DFT results

compound	symmetry	functional	volume of the unit cell [Å³]	number of formula units Z
MoK2O4	C2/m, No. 12	r2SCAN	506.2	4